When RbN3 (P4/mmm) is calculated with r2SCAN, the hole effective mass (harmonic mean over directions) is 2.181 m_e.

When zinc-blende GaP (F-43m) (-1% biaxial strain in the (001) plane) is calculated with r2SCAN, the hole effective mass (harmonic mean over directions) is 0.230 m_e, the strain-induced change in total energy is 1.950 meV per atom and the mean in-plane stress σ∥ (positive = tensile) is -1.567 GPa. Experimentally, unstrained GaP (F-43m) has a hole mass of 0.5 m_e (mean value).

We ran GLLB-SC on C (Fd-3m) and found that its hole effective mass (harmonic mean over directions) is 0.339 m_e. Experimentally, it has a hole mass of 1.1 m_e (diamond, single crystal, effective mass from Hall data, natural p-type, Hall measurements).

When Zn4Cd6S6TeSe3 (P1) is calculated with PBE, the hole effective mass (harmonic mean over directions) is 0.274 m_e.

We ran PBE on SbFeO3 (R3m) and found that its hole effective mass (harmonic mean over directions) is 1.632 m_e and its largest atomic spin magnetic moment is 3.736 Bohr magnetons.

We ran WC on Cd2HgS3 (P3m1) and found that its hole effective mass (harmonic mean over directions) is 0.126 m_e.

We ran GLLB-SC on a 2D form of WS2 (biaxial in-plane strain ε = -0.5%) and found that its hole effective mass (harmonic mean over directions) is 0.411 m_e.

We ran PBEsol on TiMgO3 (P4mm) (remark: doubtful) and found that its hole effective mass (harmonic mean over directions) is 1.387 m_e.